First-principles data

C15 CePt₂ was studied in MACE-MPA-0 (a learned potential that was trained on PBE), at its own relaxed structure and not DFT's, where its unit cell volume equals 467.5 Å³ and its number of formula units Z equals 8. vanadium tungsten niobium oxide (VWNbO₆) (space group #8) was studied in PET-OMat-S (machine-learned potential) (remark: doubtful: it relaxed to a cell whose proportions differ from the given one's by over 8%), where its unit cell volume (Z = 2) equals 227.8 Å³. Within MACE-MPA-0 (machine-learned potential), YZr₂Al₄ intermetallic (space group #139) is found to have a unit cell volume (Z = 2) of 283.5 Å³. Ti₃Ir₂NiGa₃ intermetallic (space group #189) was studied in DFT-LDA, where its unit cell volume (9 atoms) equals 126.0 Å³.